DFT results

formula, symmetry, functional, volume [Å³/atom]
TiHf2C3, P-3m1, DFT-PBEsol, 11.5